Calculated properties

Crystal, Space group, Theory, Result
YSc4N5 (yttrium scandium nitride), #12, PET-OMat-S+D3(BJ) (machine-learned potential), unit cell volume 237.4 Å³; number of atoms in the cell 20
Li-In compound LiIn, #221, DFT (PBEsol), unit cell volume (Z = 1) 37.24 Å³
Ag3AuCl4, P-43m, optB88-vdW, unit cell volume 220.1 Å³; number of formula units Z 1
BaPdGeSi2, #107, r2SCAN meta-GGA, unit cell volume 206.4 Å³; number of formula units Z 2
Pd5SnTe2, I4/mmm, r²SCAN+rVV10, unit cell volume (Z = 2) 316.3 Å³
In2AlSb3 (indium aluminum antimonide), #44, r2SCAN meta-GGA, unit cell volume (Z = 2) 398.0 Å³
Fe-Co-Ga compound FeCo2Ga3, #123, DFT (PBEsol), unit cell volume (Z = 1) 68.86 Å³
Pd8PI, #81, DFT (PBE), unit cell volume 165.7 Å³; number of formula units Z 1; volume per atom 16.57 Å³